Calculated properties

Formula; Symmetry; System; Method; Result
Cu2CdGeSe2Te2; C2; -2.4% biaxial strain in the (010) plane; HSE06; "longest Se bond length in the first coordination shell 2.674 Å; strain perpendicular to the (010) plane 2.844 %"
Hf₂Se₁₀Sn₃; C2/m; +0.75% biaxial strain in the (001) plane; r2SCAN+D3(BJ); "longest Se bond length in the first coordination shell 2.746 Å; strain perpendicular to the (001) plane -0.443 %"